{"formula": "TaVO5", "sg": "Pnma", "xc": "DFT (r2SCAN)", "unit cell volume (Z = 4) [Å³]": 460.6}
{"formula": "CsCl-type YSb", "sg": "Pm-3m", "xc": "r2SCAN+rVV10", "unit-cell volume [Å³]": 54.24, "number of atoms in the cell": 2, "volume per atom [Å³]": 27.12}
{"formula": "CdMn7In16O32", "sg": "Cm", "xc": "r2SCAN+U", "conventional cell volume [Å³]": 1491, "number of atoms in the cell": 112}
{"formula": "IrCo2Ni", "sg": "Pmmm", "xc": "PW91", "remark": "not the ground state", "cell volume [Å³]": 47.89, "number of formula units Z": 1}
{"formula": "FeNiSn2", "sg": "P6/mmm", "xc": "DFT-PBEsol", "unit cell volume (Z = 3) [Å³]": 203.4, "volume per atom [Å³]": 16.95}
{"formula": "FeTe2O5Cl", "sg": "P2_1/c", "xc": "r2SCAN+U+rVV10", "volume of the unit cell (72 atoms) [Å³]": 1151}
{"formula": "Cs2ReI6", "sg": "Fm-3m", "xc": "DFT (r2SCAN)", "unit cell volume [Å³]": 1575, "number of atoms in the cell": 36, "volume per atom [Å³]": 43.75}
{"formula": "CsBaLuCl6", "sg": "P312", "xc": "DFT-PBE", "cell volume (9 atoms) [Å³]": 367.9}
{"formula": "Ni3Fe", "sg": "Pmmn", "xc": "EAM (force field)", "cell volume (Z = 2) [Å³]": 84.37}
{"formula": "InPO4", "sg": "I-4", "xc": "SevenNet-0 (machine-learned potential)", "unit cell volume (12 atoms) [Å³]": 227.0}
{"formula": "Li3Al2Bi2", "sg": "C2/m", "xc": "SevenNet-0 (machine-learned potential)", "cell volume (14 atoms) [Å³]": 328.4}
{"formula": "SrNi4Sn12", "sg": "Im-3", "xc": "DFT (r2SCAN)", "unit cell volume (34 atoms) [Å³]": 782.0, "volume per atom [Å³]": 23.00}
{"formula": "Na2Sr2Tl", "sg": "I4/mmm", "xc": "DFT-PBEsol", "unit cell volume (10 atoms) [Å³]": 375.9}
{"formula": "Ag3InGeO5", "sg": "P-1", "xc": "DFT (r2SCAN)", "cell volume [Å³]": 271.8, "number of atoms in the cell": 20}
{"formula": "rhombohedral LaAlO3", "sg": "R-3c", "xc": "PBEsol+D3(BJ)", "cell volume (hexagonal axes) [Å³]": 318.1, "number of formula units Z": 6}
{"formula": "BaSeS", "sg": "Cmcm", "xc": "r2SCAN+D3(BJ)", "unit cell volume (Z = 4) [Å³]": 363.0, "volume per atom [Å³]": 30.25}
{"formula": "TlCdInI6", "sg": "P312", "xc": "hybrid DFT (HSE06)", "volume of the conventional unit cell (Z = 1) [Å³]": 393.1, "volume per atom [Å³]": 43.67}
{"formula": "Nb2TiGeC4", "sg": "P3m1", "xc": "MACE-MPA-0 (machine-learned potential)", "volume of the conventional unit cell [Å³]": 105.1, "number of formula units Z": 1}
{"formula": "Sr2TiMoO6", "sg": "Fm-3m", "xc": "DFT (r2SCAN)", "unit cell volume [Å³]": 489.1, "number of atoms in the cell": 40}
{"formula": "Ga2InN3", "sg": "P-3m1", "xc": "GFN1-xTB (tight binding)", "conventional cell volume (Z = 1) [Å³]": 72.25}
{"formula": "Ba2Mg3O5", "sg": "Cmcm", "xc": "DFT (r2SCAN)", "cell volume [Å³]": 570.8, "number of formula units Z": 4, "volume per atom [Å³]": 14.27}
{"formula": "Lu2Sc4Bi3Te3", "sg": "C2/m", "xc": "DFT (r2SCAN)", "unit cell volume [Å³]": 651.9, "number of atoms in the cell": 24, "volume per atom [Å³]": 27.16}
{"formula": "Zr2Co17", "sg": "R-3m", "xc": "DFT (r2SCAN)", "cell volume (hexagonal axes) [Å³]": 686.9, "number of atoms in the cell": 57}
{"formula": "half-Heusler TiCoAs", "sg": "F-43m", "xc": "DFT (r2SCAN)", "unit cell volume (Z = 4) [Å³]": 172.4}